First-principles data

1. Mo3NiSi4 (R3): DFT-r2SCAN mass density 6.98 g/cm³, energy above the lowest-energy combination of other phases 157 meV/atom, Fermi-level density of states 0.47 per eV per atom
2. Cs3YF6 (I4/mmm): rev-vdW-DF2 mass density 3.96 g/cm³, energy above the lowest-energy combination of other phases 87 meV/atom
3. orthorhombic CdHgZn2S4 (cadmium mercury zinc sulfide) (Amm2, orthorhombic): DFT-r2SCAN mass density 5.292 g/cm³, mean distance to the closest neighbouring atom 2.399 Å, unit cell dimension a 3.960 Å, unit-cell parameter b 7.913 Å, c-axis lattice parameter 11.46 Å, avg. NN distance at the S site (4 neighbors) 2.446 Å
4. rhombohedral Li2SiWO6 (R-3, rhombohedral), R-3 site ordering, fraction of unlike pairs = 100%: DFT-r2SCAN mass density 5.475 g/cm³, mean distance to the closest neighbouring atom 1.852 Å, unit cell dimension a 4.898 Å, c-axis lattice parameter 28.19 Å
5. trigonal InSiAsO6 (P312, trigonal): r²SCAN+rVV10 mass density 5.86 g/cm³, energy above the lowest-energy combination of other phases 6 meV/atom, cohesive energy Ec 5.19 eV/atom
6. monoclinic Lu4FeSbO10 (Pm, monoclinic): r²SCAN+U mass density 8.60 g/cm³, energy above the lowest-energy combination of other phases 38 meV/atom
7. Y6Sb3AsSe2 (C2): DFT-r2SCAN mass density 5.786 g/cm³, mean distance to the closest neighbouring atom 2.948 Å, unit cell dimension a 7.360 Å, unit-cell parameter b 12.73 Å, c-axis lattice parameter 7.352 Å, lattice parameter β (conventional cell) 109.4 °
8. orthorhombic Cu2NiTeO6 (I212121, orthorhombic): r²SCAN+U mass density 6.24 g/cm³, energy above the lowest-energy combination of other phases 15 meV/atom
9. orthorhombic ZnSe (zinc selenide) (Amm2, orthorhombic): r²SCAN+rVV10 mass density 5.12 g/cm³, energy above the lowest-energy combination of other phases 44 meV/atom, cohesive energy Ec 2.98 eV/atom [observed: ZnSe (F-43m): density 5.26 g/cm³ (theoretical density); ZnSe (zincblende, F-43m): cohesive energy 2.7 eV per atom]
10. Si–B–Zr–O glass (24.3 at.% Si, 8.7 at.% B, 1.7 at.% Zr and 65.2 at.% O): r²SCAN+rVV10 (remark: a learned potential made the glass) ρ 2.27 g/cm³
11. trigonal Hg3Mg5S5Se3 (P3m1, trigonal): DFT-r2SCAN mass density 4.619 g/cm³, mean distance to the closest neighbouring atom 2.508 Å, unit cell dimension a 4.148 Å, c-axis lattice parameter 27.04 Å, avg. NN distance at the Mg site (4 neighbors) 2.505 Å
12. monoclinic C4H6BCrF5N2 (C2/c, monoclinic): r²SCAN+rVV10 mass density 1.96 g/cm³
13. tetragonal Fe4AlGeSi3 (P4mm, tetragonal): DFT-r2SCAN mass density 6.59 g/cm³, energy above the lowest-energy combination of other phases 62 meV/atom, cohesive energy Ec 4.66 eV/atom, Fermi-level density of states 0.19 per eV per atom
14. trigonal Mn2Pd2GaGe (manganese palladium gallium germanide) (P-3m1, trigonal): DFT-r2SCAN mass density 8.50 g/cm³, cohesive energy Ec 4.00 eV/atom, Fermi-level density of states 0.258 per eV per atom
15. tetragonal intermetallic CrIrAu2 (P4/mmm, tetragonal): DFT-r2SCAN mass density 16.86 g/cm³, mean distance to the closest neighbouring atom 2.802 Å, avg. distance from Ir to its 12 NNs 2.811 Å, avg. distance from Au to its 12 NNs 2.811 Å
16. amorphous Ga8Te80S12: r²SCAN+rVV10 (remark: a learned potential made the glass) ρ 5.412 g/cm³, Young's modulus 20.207 GPa, average CN 2.397, average bond length d_avg 2.703 Å, formation energy E_f -0.024 eV/atom
17. Li2CaZn4 (I4/mmm): DFT-r2SCAN mass density 4.38 g/cm³, energy above the lowest-energy combination of other phases 26 meV/atom, cohesive energy Ec 1.82 eV/atom, Fermi-level density of states 0.33 per eV per atom
18. triclinic Y2BiO5 (yttrium bismuth oxide) (P-1, triclinic): r²SCAN+rVV10 mass density 6.78 g/cm³, energy above the lowest-energy combination of other phases 19 meV/atom, cohesive energy Ec 6.10 eV/atom
19. tetragonal TiRu5Si4 (titanium ruthenium silicide) (P4/mmm, tetragonal): DFT-r2SCAN mass density 8.659 g/cm³, mean distance to the closest neighbouring atom 2.537 Å, unit cell dimension a 2.948 Å, c-axis lattice parameter 14.69 Å, avg. NN distance at the Ti site (14 neighbors) 2.762 Å
20. tetragonal ScHfSb (scandium hafnium antimonide) (P4/nmm, tetragonal): r²SCAN+rVV10 mass density 8.46 g/cm³, energy above the lowest-energy combination of other phases 12 meV/atom, cohesive energy Ec 5.34 eV/atom, Fermi-level density of states 0.81 per eV per atom
21. PbO (Cmce): r²SCAN+rVV10 mass density 9.91 g/cm³ [observed: PbO (phase not stated): density 9.53 g/cm³ (specific gravity; yellow lead oxide, sold as litharge)]
22. In–Sn–W–Mg–O glass (25.8 at.% In, 7.1 at.% Sn, 2.6 at.% W, 1.9 at.% Mg and 62.6 at.% O): r²SCAN+rVV10 (remark: a learned potential made the glass) ρ 6.64 g/cm³
23. cubic intermetallic ThCuIn (F-43m, cubic): DFT-PBEsol mass density 9.55 g/cm³, energy above the lowest-energy combination of other phases 11 meV/atom, Fermi-level density of states 0.13 per eV per atom
24. trigonal GaTi36O18 (gallium titanium oxide) (P3m1, trigonal): DFT-r2SCAN mass density 5.12 g/cm³, energy above the lowest-energy combination of other phases 40 meV/atom, cohesive energy Ec 5.98 eV/atom, Fermi-level density of states 0.33 per eV per atom
25. Si–Al–O glass (23.3 at.% Si, 12 at.% Al and 64.7 at.% O): r²SCAN+rVV10 (remark: a learned potential made the glass) ρ 2.376 g/cm³, Young's modulus 80.8 GPa, average cation CN 4.01, average bond length d_avg 1.667 Å, formation energy E_f -2.99 eV/atom
26. BeAl2O4 (Pnma): DFT-r2SCAN mass density 3.71 g/cm³, energy above the lowest-energy combination of other phases -16 meV/atom, cohesive energy Ec 6.42 eV/atom [observed: density 3.71 g/cm³ (chrysoberyl)]
27. rhombohedral LiH3N3C3Se3Cl (R3m, rhombohedral): DFT-PBEsol mass density 2.386 g/cm³, mean distance to the closest neighbouring atom 1.431 Å, unit cell dimension a 8.926 Å, c-axis lattice parameter 10.90 Å, d_avg (Se site to first-shell neighbours) 1.800 Å
28. CaRuC (P4/nmm): DFT-r2SCAN mass density 4.442 g/cm³, mean distance to the closest neighbouring atom 2.396 Å, unit cell dimension a 3.759 Å, c-axis lattice parameter 8.104 Å, avg. NN distance at the Ru site (4 neighbors) 2.069 Å
29. hexagonal CuSe (copper selenide) (P63mc, hexagonal): DFT-r2SCAN mass density 5.89 g/cm³, energy above the lowest-energy combination of other phases 26 meV/atom, cohesive energy Ec 3.39 eV/atom, Fermi-level density of states 0.76 per eV per atom [observed: CuSe (P63/mmc): density 6 g/cm³, cohesive energy 603 kJ/mol (heats of formation)]
30. CaMgBiH (P4/nmm): DFT-r2SCAN mass density 5.170 g/cm³, mean distance to the closest neighbouring atom 2.672 Å, unit cell dimension a 4.430 Å, c-axis lattice parameter 8.980 Å, avg. NN distance at the Ca site (4 neighbors) 2.429 Å
31. iron-cobalt-zirconium-boron amorphous alloy (63 at.% Fe, 21 at.% Co, 9 at.% Zr and 7 at.% B): DFT-r2SCAN (remark: a learned potential made the glass) ρ 7.644 g/cm³, average CN 12.4, average bond length d_avg 2.596 Å, formation energy E_f 0.0304 eV/atom
32. orthorhombic Ca3Cu2V3O12 (calcium copper vanadium oxide) (Fddd, orthorhombic): r²SCAN+U mass density 4.12 g/cm³